| Crystal | Space group | expt. | Theory | Largest sphere-integrated spin magnetic moment [Bohr magnetons] |
|---|---|---|---|---|
| CaAgGe₂O₆ | C2/c | - | r2SCAN meta-GGA | 0.42 |
| Mg₈CoAg₂ | Immm | - | r2SCAN meta-GGA | 1.77 |
| ScTiAs | P4/nmm | - | r2SCAN meta-GGA | 0.38 |
| KFeS2 | C2/c | ordered moment 2.43 μB (for Fe, moment 13 deg from chain axis) | r2SCAN meta-GGA | 3.24 |
| CrFe2AlB4 | Pmmm | - | r2SCAN meta-GGA | 1.64 |
| CrPd14Al | P4/mmm | - | r2SCAN meta-GGA | 3.27 |
| Sr₃FeTc₂O₉ | P3̄m1 | - | r²SCAN+U | 3.93 |